DFT results

Within DFT (r2SCAN), Sn4Cu3SrO12 (Im-3) (start: r²SCAN) is found to have an Eg (r2SCAN starting point of G0W0) of 1.69 eV.